Calculated properties

Task: estimate the r²SCAN+rVV10 result for fcc Ni(111) deposited on hexagonal Li3As(0001) (remark: this method failed a lab check: work of separation).
Answer: work of separation 1.25 J/m²

Q: What does r²SCAN+rVV10 give for tetragonal LaSbSe (space group P4/nmm)?
A: The absorption of a small sphere in water (400 to 700 nm) is 20 μm²/μm³.